C26 Ca6 Nb21 (space group No. 225) by r2SCAN (remark: the magnetic order is undecided) → magnetic moment 0.95 μB/formula unit